DFT results

Ir₃La₆Rh [P2₁/m, monoclinic] by DFT (r2SCAN) => Fermi-level DOS including spin-orbit effects 0.55 per eV per atom, atomisation energy per atom including spin-orbit effects 5.45 eV/atom
cubic quadruple perovskite BiMn₇O₁₂ by DFT (r2SCAN) => Fermi-level DOS including spin-orbit effects 0.16 per eV per atom
Ca2Cu2Sn [C2/c] by DFT (r2SCAN) => Fermi-level DOS including spin-orbit effects 0.25 per eV per atom
FeIr₂Pd [R3̄m, rhombohedral] by DFT (r2SCAN) => Fermi-level DOS including spin-orbit effects 1.10 per eV per atom
AuInNiZr [F4̄3m, cubic] by DFT (r2SCAN) => Fermi-level DOS including spin-orbit effects 0.49 per eV per atom
Zr8NbBi2 [C2/m] by DFT (r2SCAN) => Fermi-level DOS including spin-orbit effects 0.84 per eV per atom
Hf₃MgPt₂ [Pmc2₁, orthorhombic] by DFT (r2SCAN) => Fermi-level DOS including spin-orbit effects 0.55 per eV per atom, atomisation energy per atom including spin-orbit effects 5.84 eV/atom
AuCu₂F₈ [C2/m, monoclinic] by r²SCAN+U+rVV10 => Fermi-level DOS including spin-orbit effects 0.20 per eV per atom
Ti5TaC4 [C2/m] by DFT (r2SCAN) => Fermi-level DOS including spin-orbit effects 0.40 per eV per atom, atomisation energy per atom including spin-orbit effects 6.94 eV/atom
Sr2ScAg3Sn4 [P-4m2] by DFT (r2SCAN) => Fermi-level DOS including spin-orbit effects 0.34 per eV per atom
Ta4GaC2As [P-6m2] by DFT (r2SCAN) => Fermi-level DOS including spin-orbit effects 0.28 per eV per atom
Al₅MnPt₆ [C2/m, monoclinic] by DFT (r2SCAN) => Fermi-level DOS including spin-orbit effects 0.27 per eV per atom, atomisation energy per atom including spin-orbit effects 5.28 eV/atom
HgPdPr [P6̄2m, hexagonal] by DFT (r2SCAN) => Fermi-level DOS including spin-orbit effects 0.66 per eV per atom
Se₃TaV [C2/m, monoclinic] by r²SCAN+rVV10 => Fermi-level DOS including spin-orbit effects 0.17 per eV per atom
AgCu₄La₂Sn₃ [P4̄m2, tetragonal] by DFT (r2SCAN) => Fermi-level DOS including spin-orbit effects 0.37 per eV per atom
Ge₂PtZr₆ [P6̄2m, hexagonal] by DFT (r2SCAN) => Fermi-level DOS including spin-orbit effects 0.87 per eV per atom
La6Pt3Ge [P21/m] by DFT (r2SCAN) => Fermi-level DOS including spin-orbit effects 0.94 per eV per atom
Ag₂Au₂CuZn [Pmc2₁, orthorhombic] by DFT (r2SCAN) => Fermi-level DOS including spin-orbit effects 0.23 per eV per atom
I₂La₂Te [R3̄m, rhombohedral] by r²SCAN+rVV10 => Fermi-level DOS including spin-orbit effects 0.50 per eV per atom
IrSr₄Zn₃ [Pmm2, orthorhombic] by DFT (r2SCAN) => Fermi-level DOS including spin-orbit effects 0.64 per eV per atom
Ba₆BiI₃Se₂ [C2/m, monoclinic] by r²SCAN+rVV10 => Fermi-level DOS including spin-orbit effects 0.37 per eV per atom
AuBaMg₄Zn₂ [R3̄m, rhombohedral] by DFT (r2SCAN) => Fermi-level DOS including spin-orbit effects 0.45 per eV per atom
Ra3AlO5 [I4/mcm] by DFT (r2SCAN) => Fermi-level DOS including spin-orbit effects 0.46 per eV per atom
ZrNi4Sn [F-43m] by DFT (r2SCAN) => Fermi-level DOS including spin-orbit effects 0.84 per eV per atom